First-principles data

YCuMg5 (P4/mmm, No. 123) was studied in HSE06, where its bulk modulus equals 43 GPa.

B2 KCl (Pm-3m) was studied in r²SCAN+rVV10, where its bulk modulus equals 25 GPa. In the lab, it shows a bulk modulus of 28.7 GPa (B2, high-pressure phase, extrapolated to zero pressure, static compression).

Cr4As3P (Pmm2) was studied in r²SCAN, where its bulk modulus equals 106 GPa.

Within r²SCAN, Ni2SnSb (P-6m2, No. 187) is found to have a bulk modulus of 128 GPa.

Within r²SCAN+U, BaCaCrF7 (P2_1/c, No. 14) is found to have a bulk modulus of 58 GPa.

Zr3Fe8Al (R3m, No. 160) was studied in r²SCAN, where its bulk modulus equals 141 GPa.

Ca12Cu6Al (Im-3) was studied in r²SCAN, where its bulk modulus equals 28 GPa.

Within r²SCAN, MgCd3Te4 (P-4m2, No. 115) is found to have a bulk modulus of 40 GPa.

Within r²SCAN, Zr4NbTe4 (I4/m, No. 87) is found to have a bulk modulus of 69 GPa.

Within r²SCAN, PdPt3Pb4 (P-3m1, No. 164) is found to have a bulk modulus of 103 GPa.

HfW2N (P4/nmm, No. 129) (lattice fixed to that of HfTa2N) was studied in GGA-PBEsol, where its bulk modulus equals 205 GPa.

WMo2Se3Te3 (Cm, No. 8) was studied in PET-OMat-S+D3(BJ) (machine-learned potential), where its bulk modulus equals 55 GPa.

Ir2GeSb (Pmc2_1, No. 26) was studied in r²SCAN, where its bulk modulus equals 172 GPa.

NbP2 (C2/m, No. 12) was studied in GGA-PBEsol, where its bulk modulus equals 167 GPa.

Within r²SCAN, ZrPd6In (P4/mmm, No. 123) is found to have a bulk modulus of 171 GPa.

Ti3MnPt12 (Im-3m, No. 229) was studied in r²SCAN, where its bulk modulus equals 250 GPa.

Ca2YInO (P4/mmm, No. 123) was studied in r²SCAN, where its bulk modulus equals 67 GPa.

Within r²SCAN, Ca3InN3 (P6_3/m, No. 176) is found to have a bulk modulus of 80 GPa.

LaRhIrAs2 (P4/nmm, No. 129) was studied in r²SCAN, where its bulk modulus equals 152 GPa.

LaTi2N2 (Immm, No. 71) was studied in r²SCAN, where its bulk modulus equals 135 GPa.

LaTh2Sc (P4/mmm, No. 123) was studied in r²SCAN, where its bulk modulus equals 46 GPa.

CoLi7 (Fm-3m) was studied in HSE12 (remark: not the ground state; doubtful), where its bulk modulus equals 18 GPa.

CsPb3Br7 (C2/m, No. 12) was studied in r²SCAN+rVV10, where its bulk modulus equals 24 GPa.

Na2ReCl6 (R-3) was studied in r²SCAN+rVV10, where its bulk modulus equals 16 GPa.